First-principles data

r²SCAN run on SrMg2RhGa (P4/mmm) finished: energy above hull (E_hull) = 61 meV per atom, E_coh = 3.10 eV/atom, electronic DOS g(EF) = 0.46 per eV per atom, Sommerfeld constant without mass enhancement = 5.35 mJ/(mol K²), ρ_calc = 4.28 g/cm^3
r²SCAN run on Zr3CoGa3 (C2/m) finished: energy above hull (E_hull) = 38 meV per atom, E_coh = 4.93 eV/atom, electronic DOS g(EF) = 0.52 per eV per atom, Sommerfeld constant without mass enhancement = 8.61 mJ/(mol K²), ρ_calc = 7.18 g/cm^3
r2SCAN+rVV10 run on Y4PTe2S (P2/m) finished: energy above hull (E_hull) = 17 meV per atom, E_coh = 5.52 eV/atom, electronic DOS g(EF) = 0.36 per eV per atom, Sommerfeld constant without mass enhancement = 6.80 mJ/(mol K²), ρ_calc = 5.55 g/cm^3, E_form (SOC) = -1.888 eV/atom
r²SCAN run on Sc6CN2S3 (C2/m) finished: energy above hull (E_hull) = 29 meV per atom, E_coh = 6.13 eV/atom, electronic DOS g(EF) = 0.29 per eV per atom, Sommerfeld constant without mass enhancement = 8.3 mJ/(mol K²), ρ_calc = 3.85 g/cm^3
r²SCAN run on HfAgGe2 (P4/nmm) finished: energy above hull (E_hull) = 77 meV per atom, E_coh = 4.53 eV/atom, electronic DOS g(EF) = 0.36 per eV per atom, Sommerfeld constant without mass enhancement = 3.40 mJ/(mol K²), ρ_calc = 10.1 g/cm^3, E_form (SOC) = -0.281 eV/atom
r²SCAN run on TaRuPd2 (P4/mmm) finished: energy above hull (E_hull) = 57 meV per atom, E_coh = 5.97 eV/atom, electronic DOS g(EF) = 0.77 per eV per atom, Sommerfeld constant without mass enhancement = 7.32 mJ/(mol K²), ρ_calc = 13.8 g/cm^3, E_form (SOC) = -0.354 eV/atom
r2SCAN+rVV10 run on BaAuSn2As (Cmcm) finished: energy above hull (E_hull) = 101 meV per atom, E_coh = 3.77 eV/atom, electronic DOS g(EF) = 0.29 per eV per atom, Sommerfeld constant without mass enhancement = 3.40 mJ/(mol K²), ρ_calc = 7.57 g/cm^3, E_form (SOC) = -0.564 eV/atom
r²SCAN run on TaCoNi2 (P4/mmm) finished: energy above hull (E_hull) = 34 meV per atom, E_coh = 5.73 eV/atom, electronic DOS g(EF) = 0.14 per eV per atom, Sommerfeld constant without mass enhancement = 1.32 mJ/(mol K²), ρ_calc = 12.5 g/cm^3, E_form (SOC) = -0.240 eV/atom
r²SCAN run on α-Th2Fe7 finished: energy above hull (E_hull) = 36 meV per atom, E_coh = 4.91 eV/atom, electronic DOS g(EF) = 0.78 per eV per atom, Sommerfeld constant without mass enhancement = 16.65 mJ/(mol K²), ρ_calc = 9.87 g/cm^3, E_form (SOC) = 0.018 eV/atom
r²SCAN run on D019 YAl3 (P6_3/mmc) finished: energy above hull (E_hull) = 0.0 meV per atom, E_coh = 4.19 eV/atom, electronic DOS g(EF) = 0.34 per eV per atom, Sommerfeld constant without mass enhancement = 3.20 mJ/(mol K²), ρ_calc = 3.59 g/cm^3 [experiment: YAl3 (hexagonal, high-temperature): density = 3.6 g/cm³]
r2SCAN+U run on Ni3Mn2V(PO4)6 (R3) finished: energy above hull (E_hull) = 123 meV per atom, electronic DOS g(EF) = 0.27 per eV per atom, Sommerfeld constant without mass enhancement = 22.7 mJ/(mol K²), ρ_calc = 3.53 g/cm^3
r²SCAN run on ZrPS (P4/nmm) finished: energy above hull (E_hull) = 67 meV per atom, E_coh = 5.42 eV/atom, electronic DOS g(EF) = 0.32 per eV per atom, Sommerfeld constant without mass enhancement = 2.22 mJ/(mol K²), ρ_calc = 5.01 g/cm^3
r²SCAN run on Ca2Pt7 (R-3m) finished: energy above hull (E_hull) = 0.0 meV per atom, E_coh = 5.63 eV/atom, electronic DOS g(EF) = 0.45 per eV per atom, Sommerfeld constant without mass enhancement = 9.54 mJ/(mol K²), ρ_calc = 14.58 g/cm^3, E_form (SOC) = -0.721 eV/atom
r²SCAN run on SrCa2Al2Ge2 (Immm) finished: energy above hull (E_hull) = 0.0 meV per atom, E_coh = 3.60 eV/atom, electronic DOS g(EF) = 0.25 per eV per atom, Sommerfeld constant without mass enhancement = 4.06 mJ/(mol K²), ρ_calc = 3.36 g/cm^3
r²SCAN run on MgNbTeO6 (P-31c) finished: energy above hull (E_hull) = 213 meV per atom, E_coh = 5.10 eV/atom, electronic DOS g(EF) = 0.09 per eV per atom, Sommerfeld constant without mass enhancement = 1.80 mJ/(mol K²), ρ_calc = 5.26 g/cm^3, E_form (SOC) = -2.043 eV/atom
r²SCAN run on Ni3Pd2Cu (C2/m) finished: energy above hull (E_hull) = 56 meV per atom, E_coh = 4.33 eV/atom, electronic DOS g(EF) = 0.88 per eV per atom, Sommerfeld constant without mass enhancement = 12.42 mJ/(mol K²), ρ_calc = 10.2 g/cm^3